Simulation summary

Ca4SiGe3 (Cm), on the lattice of Sr4SiGe3 by DFT (PBEsol) → calculated band gap 0.00 eV
Ba3Hf2S7 (I4/mmm) by r2SCAN and r2SCAN+rVV10 → electronic part of the relative permittivity (ε<sub>el</sub>) 6.69, ionic permittivity 29.8, refractive index 2.59, birefringence magnitude 0.105, below-bandgap Fresnel reflectance 0.196, electronic polarisability 49.0 Å³ per formula unit
hcp Ar (P6<sub>3</sub>/mmc, no. 194) by PET-OMat-S+D3(BJ) (machine-learned potential) → lowest ω<sub>opt</sub>(Γ) (< 0 if imaginary) 28.87 cm-1
β-Cs<sub>2</sub>SO<sub>4</sub> by r2SCAN meta-GGA (remark: the highest polar mode's) → TO phonon frequency at Γ 1118 cm-1